First-principles data

CsCl-type PdBe
functional: DFT (r2SCAN)
resistivity at 300 K of a square wire 8 nm wide in r2SCAN: 24.2 μΩ cm

TiNbH4 (P4/mmm)
functional: DFT (r2SCAN)
resistivity at 300 K of a square wire 8 nm wide in r2SCAN: 32.0 μΩ cm

TiCu2Zn (Fm-3m)
functional: DFT (r2SCAN)
resistivity at 300 K of a square wire 8 nm wide in r2SCAN: 27.1 μΩ cm

Ir2ZnAl (Fm-3m)
functional: DFT (r2SCAN)
resistivity at 300 K of a square wire 8 nm wide in r2SCAN: 13.3 μΩ cm